tetragonal MgSb2O6 (space group No. 136) by r2SCAN -> r2SCAN Boltzmann-transport lattice thermal conductivity κ_l along the best-conducting direction at 300 K 32.93 W m-1 K-1
Gd2CF2 (space group P-3m1), at 300 K by r2SCAN -> third- to second-order force ratio F_3/F_2 in percent at classical thermal displacements 16, percentage contribution of four-phonon processes to the scattering of heat-carrying phonons 6, wave-like tunneling share of κ_L in percent 4